Simulation summary

Experiment gives ScNi2B2C (I4/mmm) a superconducting temperature of 15.5 K (LuNi2B2C type). Calculations on ScNi2B2C (I4/mmm) with anisotropic Eliashberg theory in PBEsol yield a Tc (aniso. Eliashberg) of 15.8 K.